Simulation summary

When Ti2O3 (#71) is calculated with HSE06, the theoretical bandgap is 1.54 eV. Experimentally, Ti2O3 (corundum) has a band gap of 0.1 eV (approximate, low-temperature semiconducting phase). We ran GGA-PBEsol on the (110) surface of TmHg (Pm-3m) (7.8 Å film) and found that its theoretical bandgap is 0.00 eV. We ran r²SCAN on Ni4GaGe (#26) and found that its theoretical bandgap is 0.00 eV. We ran HSE06 on ZrNbSi2Sb2 (#99) (on the lattice of ZrNbSi2As2) and found that its theoretical bandgap is 0.00 eV.